First-principles data

Q: What does r2SCAN+rVV10 give for RbRhPb3 in P63/mmc?
A: The bulk modulus is 31 GPa.

Task: estimate the HSEsol result for SbCl5 in P63/mmc.
Answer: calculated band gap 3.28 eV

Task: estimate the r2SCAN+U result for Mn3O2F4 in P42/mnm.
Answer: formation energy -2.55 eV/atom

Task: estimate the r2SCAN+D4 result for Hg4O2BrF in Pc.
Answer: volume 20.4 Å³/atom

Task: estimate the DFT (r2SCAN) result for Ca2SiB2O7 in P21/c.
Answer: magnetic moment 0.00 μB/atom

Q: What does r2SCAN0 give for Cs3LaCl6 in R3?
A: The volume is 42.2 Å³/atom.

Task: estimate the DFT (r2SCAN) result for La2AlSi2 in Cmcm.
Answer: largest atomic moment 0.20 μB, magnetisation 0.06 T, size of the spin polarisation at Fermi level 10 % and lead of parallel spins over the best other order 4 meV per magnetic atom

Q: What does r2SCAN+rVV10 give for Cs4UO5 in I4?
A: The calculated band gap is 2.29 eV.

Task: estimate the DFT (r2SCAN) result for HfNbN2 in R-3m.
Answer: bulk modulus 294 GPa

Q: What does DFT (r2SCAN) give for La2OsAl3 in R-3m?
A: The density is 7.33 g/cm³, the energy above competing phases is 104 meV/atom, the cohesive energy is 4.89 eV/atom and the states at Fermi level is 0.69 per eV per atom.

Q: What does r2SCAN+rVV10 give for CsNbMo2S3 in P21/m?
A: The volume is 23.8 Å³/atom.

Q: What does DFT (PBEsol) give for B1 barium selenide ([110] axis strained uniaxially by -1.5%) (remark: doubtful)?
A: The electron effective mass is 0.39 m_e.